Crystal & Symmetry & Method & Result \\
\hline
CeOs2 & Fd-3m, No. 227 & DFT-r2SCAN & cell volume V 437.5 Å³; number of formula units Z 8 \\
Cu3ScAl2O6 & C2/m, No. 12 & DFT (LDA) & unit cell volume 250.3 Å³; number of atoms in the cell 24; volume per atom 10.43 Å³ \\